{"formula": "Zr6As2O", "sg": "C2/m", "xc": "DFT-r2SCAN", "formation energy from the elements [eV/atom]": -1.33}
{"formula": "TlTbS2", "sg": "#166", "xc": "r2SCAN + SOC", "intrinsic thermopower at 900 K with a scattering rate proportional to the density of states [μV/K]": 941}
{"formula": "Ag2GaAlO4", "sg": "I-4", "case": "holes", "xc": "HSE06 + SOC", "Seebeck coefficient at 900 K and a carrier concentration of 1e+18 cm⁻³ [μV/K]": 861, "Seebeck coefficient at 900 K and a carrier concentration of 1e+19 cm⁻³ [μV/K]": 663, "Seebeck coefficient at 900 K and a carrier concentration of 1e+20 cm⁻³ [μV/K]": 464, "Seebeck coefficient at 900 K and a carrier concentration of 1e+21 cm⁻³ [μV/K]": 266}
{"formula": "In3Al3As5Sb", "sg": "#8", "xc": "DFT-PBEsol", "harmonic average of the effective mass of holes over crystal directions [m_e]": 0.096}
{"formula": "PtS", "sg": "P42/m", "case": "Lu substituting for Pt (site 1 of 3), 1 in 16", "xc": "DFT-r2SCAN", "a-axis length [Å]": 6.490, "unit-cell edge length c [Å]": 6.651, "average distance from the impurity site to the 4 nearest atoms [Å]": 2.605, "relative variation of the volume per atom [%]": 1.765}
{"formula": "BiScO3/BaTiO3 heterojunction grown on BaTiO3(001)", "xc": "a dielectric-dependent hybrid + SOC", "ΔEv (first layer relative to the second layer) [eV]": 0.690, "calculated bandgap of the first layer [eV]": 3.52, "calculated bandgap of the second layer [eV]": 3.19}
{"formula": "Ge6Si5C", "sg": "#6", "xc": "r2SCAN+SOC", "density of states within about 0.4 eV of the Fermi energy [states/eV per atom]": 0.052}
{"formula": "Ag20Ge19Si11S50 glass", "xc": "r2SCAN+rVV10", "remark": "a learned potential made the glass; its conductivities tend to be high", "glass-limit thermal conductivity at 300 K from Cahill's formula [W m-1 K-1]": 0.49, "Cahill-Pohl minimum thermal conductivity at high temperature [W m-1 K-1]": 0.51, "longitudinal acoustic velocity [km s⁻¹]": 3.60, "transverse sound velocity vt [km s⁻¹]": 1.81}
{"formula": "Sr2IrSn2", "sg": "C2/m", "xc": "DFT-r2SCAN", "average interband ε₂ between 800 and 2500 nm": 20}
{"formula": "Sr2NiCuAs2", "sg": "#187", "xc": "GAM", "atomic volume [Å^3/atom]": 23.3}
{"formula": "Ga6P2NSb3", "sg": "#156", "xc": "DFT-r2SCAN", "reflectance at 589 nm [%]": 32.75, "real refractive index (589 nm)": 3.638, "589 nm extinction coefficient": 0.361, "real refractive index (193 nm)": 1.286, "193 nm extinction coefficient": 2.586}
{"formula": "YBi3", "sg": "#25", "xc": "r2SCAN+rVV10", "real part of the dielectric constant at a wavelength of 633 nm": -2.5, "imaginary part of the dielectric function at 633 nm": 31}
{"formula": "Ru2VGe", "sg": "#225", "xc": "revPBE", "a-axis length [Å]": 6.051}
{"formula": "SrLa2O4", "sg": "#62", "case": "evaluated at temperature T = 300 K", "xc": "DFT-r2SCAN", "median speed of heat-carrying phonons along the highest-κ direction [km s⁻¹]": 1.7, "median lifetime of phonons carrying heat along the best-conducting direction [ps]": 1.7}
{"formula": "(101)-oriented CoIr surface", "sg": "#141", "case": "outermost layer Co, subsurface Ir", "xc": "DFT-r2SCAN", "vertical relaxation of surface cobalt (negative towards the centre of the slab) [Å]": -0.16}
{"formula": "La2RhCuAs2O2", "sg": "#115", "case": "evaluated at temperature T = 300 K", "xc": "DFT-r2SCAN", "third- to second-order force ratio F3/F2 in percent at classical thermal displacements": 20, "percentage contribution of four-phonon processes to the scattering of heat-carrying phonons": 19, "tunnelling contribution as a percentage of thermal conductivity": 6}
{"formula": "HfO2(110) [Pca2_1]/La2SiO5(10-1) [P2_1/c]", "xc": "r2SCAN+rVV10", "W_sep [J/m^2]": 1.95, "smallest cross-interface atomic separation [Å]": 2.02, "interfacial dipole [eV]": -0.05}
{"formula": "Ba4SbICl4", "sg": "#8", "xc": "DFT-r2SCAN", "mean interatomic distance between iodine and its 3 nearest neighbouring atoms [Å]": 3.632, "mean interatomic distance between chlorine and its 3 nearest neighbouring atoms [Å]": 3.174}
{"formula": "Sc5HfZr2", "sg": "#55", "xc": "DFT-r2SCAN", "color coordinate L*": 77, "a*": 1, "CIELAB yellow-blue coordinate b*": 3, "C*ab": 3}
{"formula": "Mg2Sn2Bi", "sg": "#11", "xc": "DFT-HSE06", "calculated electronic band gap [eV]": 0.00}
{"formula": "PrPdP", "sg": "P63/mmc", "xc": "DFT-r2SCAN", "N(EF) [per eV per atom]": 0.29}
{"formula": "Fd-3m Ge(110) on F-43m GaAs(110)", "observed": "the interface of Ge with GaAs: valence band offset 0.49 eV (Ge's edge is the higher, 300 K)", "xc": "r2SCAN+rVV10 with dielectric-dependent hybrid r2SCAN band edges", "ΔEv (film relative to the substrate) [eV]": 0.63}
{"formula": "monoclinic ZrO2", "case": "Ca(Zr)–Mg(Zr) pair", "xc": "DFT-HSE06", "remark": "the host may rearrange around Ca_Zr–Mg_Zr(-1)", "spin magnetic moment in the -1 charge state [μB]": 1}
{"formula": "SrNiCuGa", "sg": "#160", "xc": "DFT-r2SCAN", "width of the hyperbolic frequency range [eV]": 0.29, "average interband ε₂ between 800 and 2500 nm": 13}
{"formula": "In2WO4", "sg": "P-3m1", "xc": "r2SCAN with independent particles and HSE06's gap, at 589 nm", "Δn at 589 nm (for hν < direct Eg)": 0.156, "n at 589 nm (for ħω < direct Eg)": 2.29}
{"formula": "AlBN2", "sg": "Pmc21", "xc": "DFT-r2SCAN", "ρ_calc [g cm⁻³]": 2.88, "E_coh [eV/atom]": 6.26}
{"formula": "YRh12B6", "sg": "#166", "xc": "DFT-r2SCAN", "atomic volume [Å^3/atom]": 12.5}
{"formula": "SrPb2GeTe4", "sg": "#10", "xc": "r2SCAN+rVV10", "conduction-band effective mass [m_e]": 0.18}
{"formula": "Sc5Pd2Al4", "sg": "Pbam", "xc": "DFT-r2SCAN", "absorptive part of the interband relative permittivity at 3 eV": 12, "absorptive part of the interband relative permittivity at 5 eV": 8.5}
{"formula": "SrZnNiF6", "sg": "P-31c", "xc": "r2SCAN+U", "EFG tensor eigenvalue Vzz for Sr [×10²¹ V/m²]": -2.97, "EFG asymmetry parameter η at the Sr site": 0.00, "magnitude of the Sr quadrupole coupling constant [MHz]": 21.9, "highest nuclear quadrupole resonance frequency of strontium [MHz]": 3.65, "EFG tensor eigenvalue Vzz for Zn [×10²¹ V/m²]": 0.89, "EFG asymmetry parameter η at the Zn site": 0.00}
{"formula": "CuGeSbTe", "sg": "#160", "xc": "DFT-r2SCAN", "atomic volume [Å^3/atom]": 27.2}
{"formula": "Zr3Ir2NiZnAl2", "sg": "#38", "xc": "DFT-r2SCAN", "formation energy from the elements [eV/atom]": -0.83}